{"compound": "Br5Cs2ISi", "space_group": "I4mm, tetragonal", "method": "r2SCAN+rVV10", "energy spacing of the two uppermost valence bands [eV]": 0.00}
{"compound": "ordered RbGa0.5Al0.5Sn2", "space_group": "P2_1, monoclinic", "method": "strained cells' levels (r2SCAN, without spin-orbit coupling)", "hole deformation potential [eV]": 2.0}
{"compound": "CsCl-type PdSc", "system": "(211) surface plane", "method": "r²SCAN", "surface energy γ [J/m2]": 1.45}
{"compound": "MgPdPt4Sb", "space_group": "P4/mmm", "method": "PBEsol with spin–orbit coupling", "resistivity ρ at 300 K [μΩ-cm]": 14.0}
{"compound": "AuLiS", "space_group": "Fddd, orthorhombic", "method": "DD-r2SCANH with spin-orbit coupling", "calculated electronic band gap [eV]": 2.15}
{"compound": "MnNa4Np3Se8", "space_group": "R-3m, rhombohedral", "method": "r2SCAN+rVV10", "E_form [eV atom⁻¹]": -1.56}
{"compound": "ScAlCO", "space_group": "P63mc", "system": "C vacancy", "method": "r2SCAN with HSE06 band edges", "remark": "further charges may be stable", "number of unpaired electrons in the +2 charge state": 0.00, "number of unpaired electrons in the +1 charge state": 1}
{"compound": "Cl4I2PdRb2", "space_group": "I4/mmm, tetragonal", "method": "r2SCAN with spin–orbit coupling", "magnitude of the valence-band spin splitting [meV]": 0.00, "α (VB spin splitting) [eV Å]": 0.00, "magnitude of the conduction-band spin splitting [meV]": 0.00, "spin-splitting coefficient α_CB [eV Å]": 0.00}
{"compound": "P4/mmm Sr2Nb5O9 (001) on a P-3m1 Pr2O2S (0001) substrate", "method": "r2SCAN+rVV10 with HSE06 band edges", "remark": "this method failed a lab check: a barrier's change between two metals on one substrate; 4f levels left out", "n-type Schottky barrier height [eV]": 0.96, "p-type Schottky barrier height [eV]": 2.91}
{"compound": "Ga4PtRh", "space_group": "P4/mmm, tetragonal", "method": "r²SCAN", "Drude plasma energy ħΩ_p [eV]": 7.60, "√⟨v_F²⟩ [×10⁵ m/s]": 9.57, "resistivity–mean free path product (ρλ) [×10⁻¹⁶ Ω m²]": 8.50, "smallest principal plasma frequency [eV]": 7.56, "largest principal plasma frequency [eV]": 7.62, "figure of merit ρλ along the optimal transport axis [×10⁻¹⁶ Ω m²]": 8.40}
{"compound": "BaAgCl6", "space_group": "R-3m", "method": "r²SCAN", "calculated electronic band gap [eV]": 0.00}
{"compound": "β-Ga2O3", "space_group": "C2/m", "system": "As on Ga's site, site 4i at 0.34 0 0.19, in the growth that favours it most", "method": "r2SCAN with HSE06 band edges", "remark": "further charges may be stable", "formation energy for E_F in the middle of the band gap [eV]": 0.21}